Calculated properties

[PET-OMAD-S (machine-learned potential)] Co4GeSi3 (R3): cell volume V (hexagonal axes) = 261.0 Å³, number of formula units Z = 3